We ran r2SCAN+U on rhombohedral Fe₂AlVO₆ (R3) and found that its volume of the conventional unit cell (hexagonal axes, Z = 3) is 293.1 Å³. When Pd5B3 (I4/mcm) is calculated with DFT (r2SCAN), the volume of the conventional unit cell is 366.1 Å³ and the number of atoms in the cell is 32. We ran SCAN on hexagonal TaCu (P6̄m2) and found that its unit cell volume is 29.71 Å³ and its number of atoms in the cell is 2. When orthorhombic Au₄In (Imma) is calculated with DFT (r2SCAN), the unit cell volume is 371.6 Å³ and the number of atoms in the cell is 20.